DFT results

Within r2SCAN+rVV10, dibarium nitride (Ba2N) (space group R-3m) is found to have an average Bader charge of Ba of 0.91 e and an average Bader charge of N of -1.82 e.

Within DFT (r2SCAN), GaCa3N3 (space group P6_3/m) is found to have an average Bader charge of Ca of 1.45 e, an average Bader charge of Ga of 1.12 e and an average Bader charge of N of -1.82 e.

K2In3Cl8 (space group C2/m) was studied in r2SCAN+rVV10, where its average Bader charge of K equals 0.87 e, its average Bader charge of In equals 1.24 e and its average Bader charge of Cl equals -0.68 e.

Within r2SCAN+rVV10, ScNa2KI6 (space group R3) is found to have an average Bader charge of K of 0.82 e, an average Bader charge of Na of 0.87 e, an average Bader charge of Sc of 1.83 e and an average Bader charge of I of -0.73 e.

Within r2SCAN+rVV10, Rb2AsCl3F2 (space group P-1) is found to have an average Bader charge of Rb of 0.88 e, an average Bader charge of As of 1.75 e, an average Bader charge of Cl of -0.68 e and an average Bader charge of F of -0.73 e.

Within DFT (r2SCAN), L12 Pt3Sc is found to have an average Bader charge of Sc of 1.72 e and an average Bader charge of Pt of -0.57 e.

GeAs2Te4 (space group Pnma) was studied in r2SCAN+rVV10, where its average Bader charge of Ge equals 0.40 e, its average Bader charge of As equals 0.17 e and its average Bader charge of Te equals -0.19 e.

Within DFT (r2SCAN), Zn7Ba6F26 (space group C2/m) is found to have an average Bader charge of Ba of 1.74 e, an average Bader charge of Zn of 1.50 e and an average Bader charge of F of -0.81 e.

Within r2SCAN+U, quadruple perovskite Mn7PrO12 (space group R-3) is found to have an average Bader charge of Pr of 2.24 e, an average Bader charge of Mn of 1.81 e and an average Bader charge of O of -1.24 e.

Within r2SCAN+U, RuCuBaO5 (space group C2/c) is found to have an average Bader charge of Ba of 1.64 e, an average Bader charge of Cu of 1.15 e, an average Bader charge of Ru of 2.26 e and an average Bader charge of O of -1.01 e.

Al3RuZr2 (space group R-3m) was studied in DFT (r2SCAN), where its average Bader charge of Zr equals 1.22 e, its average Bader charge of Ru equals -3.56 e and its average Bader charge of Al equals 0.37 e.

Within DFT (r2SCAN), Pt3PdTa (space group C2/c) is found to have an average Bader charge of Ta of 1.80 e, an average Bader charge of Pd of -0.18 e and an average Bader charge of Pt of -0.54 e.

Within DFT (r2SCAN), CsV2O4(IO3)3 (space group Ima2) is found to have an average Bader charge of Cs of 0.93 e, an average Bader charge of V of 2.34 e, an average Bader charge of I of 2.73 e and an average Bader charge of O of -1.06 e.

Al5Pd6 (space group Immm) was studied in DFT (r2SCAN), where its average Bader charge of Pd equals -1.54 e and its average Bader charge of Al equals 1.85 e.

CoZr3Ge2 (space group Pnma) was studied in DFT (r2SCAN), where its average Bader charge of Zr equals 1.40 e, its average Bader charge of Co equals -1.08 e and its average Bader charge of Ge equals -1.56 e.

Within DFT (r2SCAN), Al12VMg16 (space group R3m) is found to have an average Bader charge of Mg of 1.39 e, an average Bader charge of V of -0.01 e and an average Bader charge of Al of -1.85 e.

Within DFT (r2SCAN), HfPd6Ge (space group Cmmm) is found to have an average Bader charge of Hf of 1.84 e, an average Bader charge of Pd of -0.38 e and an average Bader charge of Ge of 0.46 e.

Within DFT (r2SCAN), α-calcium metasilicate (space group C2/c) is found to have an average Bader charge of Ca of 1.66 e, an average Bader charge of Si of 3.31 e and an average Bader charge of O of -1.66 e.

Within r2SCAN+rVV10, KN2H6S (space group C2/c) is found to have an average Bader charge of K of 0.83 e, an average Bader charge of N of -1.17 e, an average Bader charge of H of 0.38 e and an average Bader charge of S of -0.77 e.

Ag4Pd4Mg (space group I4/mmm) was studied in DFT (r2SCAN), where its average Bader charge of Mg equals 1.60 e, its average Bader charge of Pd equals -0.29 e and its average Bader charge of Ag equals -0.11 e.

Within DFT (r2SCAN), TiNi2Rh (space group P4/mmm) is found to have an average Bader charge of Ti of 1.50 e, an average Bader charge of Ni of -0.32 e and an average Bader charge of Rh of -0.85 e.

In3IrBa (space group Pnma) was studied in DFT (r2SCAN), where its average Bader charge of Ba equals 1.16 e, its average Bader charge of Ir equals -1.40 e and its average Bader charge of In equals 0.08 e.

InNi5BaP2 (space group P4/mmm) was studied in DFT (r2SCAN), where its average Bader charge of Ba equals 1.33 e, its average Bader charge of Ni equals -0.06 e, its average Bader charge of In equals 0.51 e and its average Bader charge of P equals -0.77 e.

Within DFT (r2SCAN), Ga2Np (space group P6/mmm) is found to have an average Bader charge of Np of 1.35 e and an average Bader charge of Ga of -0.68 e.